## TiO (Pm-3m, No. 221)
r2SCAN+rVV10 results
volume of the unit cell: 66.70 Å³
number of atoms in the cell: 6
volume per atom: 11.12 Å³

## MoSTe (R3m, No. 160)
r2SCAN+D3(BJ) results
volume of the conventional unit cell (hexagonal axes, Z = 3): 189.7 Å³

## alpha-Ga2O3 (R-3c)
DFT-r2SCAN results
unit cell volume (hexagonal axes): 289.2 Å³
number of formula units Z: 6

## Rh<sub>2</sub>Ge (Pnma, No. 62)
DFT-r2SCAN results
unit cell volume: 166.9 Å³
number of formula units Z: 4

## Rh<sub>2</sub>Sr<sub>2</sub>GeSi (P4mm, No. 99)
r2SCAN+rVV10 results
cell volume V: 146.9 Å³
number of atoms in the cell: 6

## W<sub>3</sub>NbC<sub>2</sub>N<sub>2</sub> (Pmm2, No. 25)
PET-MAD-S 1.6 (machine-learned potential) results
cell volume (8 atoms): 84.22 Å³

## TiVHf<sub>2</sub>O<sub>8</sub> (Pmm2, No. 25)
SevenNet-l3i5 (machine-learned potential) results
cell volume V (12 atoms): 128.0 Å³
volume per atom: 10.67 Å³

## CuPdNi<sub>2</sub>Sc<sub>4</sub> (R-3m, No. 166)
DFT-r2SCAN results
conventional cell volume (hexagonal axes): 396.5 Å³
number of atoms in the cell: 24

## HfO<sub>2</sub> (Pbca, No. 61)
DFT-r2SCAN results
conventional cell volume: 273.4 Å³
number of formula units Z: 8
volume per atom: 11.39 Å³

## TiSnSr<sub>2</sub>O<sub>6</sub> (P4/mmm, No. 123)
DFT-PBE results
unit-cell volume: 131.1 Å³
number of formula units Z: 1

## Bi<sub>2</sub>GaPd<sub>3</sub> (Cmc2<sub>1</sub>, No. 36)
DFT-r2SCAN results
volume of the conventional unit cell: 484.3 Å³
number of formula units Z: 4

## Cd<sub>3</sub>Zn<sub>3</sub>Mg<sub>2</sub>O<sub>8</sub> (Pm, No. 6)
WC results
volume of the unit cell: 215.4 Å³
number of formula units Z: 1

## Sn<sub>3</sub>Au<sub>6</sub>Sr<sub>2</sub> (P-62m, No. 189)
DFT-r2SCAN results
volume of the unit cell (11 atoms): 272.6 Å³

## RuB<sub>3</sub> (Pmm2, No. 25)
DFT-r2SCAN results
unit-cell volume (16 atoms): 134.2 Å³
volume per atom: 8.390 Å³

## Pd<sub>2</sub>LaMg (R-3m, No. 166)
DFT-r2SCAN results
volume of the conventional unit cell (hexagonal axes, 12 atoms): 261.1 Å³

## MgSi<sub>4</sub> (I4/m, No. 87)
BLYP results
unit cell volume: 178.6 Å³
number of atoms in the cell: 10